DFT (r2SCAN) predicts that intermetallic Mg3Co2 (space group P4132) has a ρ_calc of 4.06 g/cm³, a decomposition energy ΔE_d (compound minus competing phases) of 100 meV/atom, an E_coh of 2.82 eV/atom and a density of states at the Fermi level of 0.48 per eV per atom.
DFT (r2SCAN) gives As4 Be1 Pb1 Sn1 Zn1 (space group I-4) (remark: doubtful: the gap is so narrow that the bands may be crossed or inverted) a computed smallest valence-to-conduction band gap at the same k-point of 0.130 eV.
DFT (r2SCAN) gives La2Mg4CoIr (space group Amm2) a DOS at the Fermi level (SOC included) of 0.55 per eV per atom and a cohesive energy with SOC of 3.44 eV/atom.
r²SCAN+U predicts that Ba2MnF6 (space group P-3m1) (remark: has imaginary modes) has a lowest phonon frequency ω_min (imaginary shown as negative) of -93 cm⁻¹ and a frequency of the highest phonon mode of 450 cm⁻¹.
r²SCAN+U predicts that Co2 Fe1 Ge1 O6 (space group R3) has a frequency of the highest phonon mode of 713 cm⁻¹, a highest long-wavelength LO phonon frequency ω_LO of 713 cm⁻¹, an average phonon wavenumber of 402 cm⁻¹, a Debye temp. (from avg. phonon frequency) of 772 K, a widest gap in the phonon density of states of 27 cm⁻¹ and a zero-point energy of 74.8 meV/atom.
DFT (r2SCAN) gives RhPd7 (space group R-3m) a shear modulus μ of 65 GPa and a tensile modulus of 175 GPa.
r²SCAN+rVV10 gives K2AlF5 (space group P4/mmm) a magnetic moment of 0.00 μ_B/atom.
SCAN predicts that Sc3NiCu2 (space group P4/mmm) (on the lattice of Sc3NiZn2) has a density of states within about 0.2 eV of the Fermi energy of 0.697 states/eV per atom.
DFT (r2SCAN) gives the palladium platinum germanide PdPt6Ge (space group Fmmm) (remark: elastically unstable) an elastic stiffness C11 of 393 GPa, an elastic stiffness C12 of 195 GPa, an elastic stiffness C13 of 187 GPa, an elastic stiffness C22 of 272 GPa, an elastic stiffness C23 of 238 GPa and an elastic stiffness C33 of 235 GPa.
DFT (r2SCAN) predicts that P1 Se3 Ti3 (space group I4132) has a L* of 68, a CIELAB a* of 5, a CIE 1976 b* coordinate of 6 and a CIELAB chroma C* of 8.
r²SCAN+U+rVV10 gives the iron chloride Fe3Cl8 (space group C2/m) an average Bader volume of Fe of 11.0 Å³ and an average Bader volume of Cl of 30.4 Å³.
r²SCAN+rVV10 gives the niobium molybdenum selenide NbMoSe5 (space group P21/m) an average Bader volume of Nb of 12.8 Å³, an average Bader volume of Mo of 13.8 Å³ and an average Bader volume of Se of 25.3 Å³.